[r2SCAN+rVV10] trigonal Cs3Sb2Cl9 (P-3m1, #164): volumetric mass density = 3.55 g/cm³, signed distance to the hull of all other phases (positive above) = -17 meV/atom, cohesive energy (E_coh) = 3.13 eV/atom
[r2SCAN+rVV10] HgCsSbSe3 (P21/c, #14): enthalpy of formation = -0.66 eV/atom
[r2SCAN+rVV10] SnO(SO4) (C2/c): enthalpy of formation = -1.57 eV/atom
[GGA-PBE] Ga2Na (P6/mmm, #191): V/N = 21.3 Å3/atom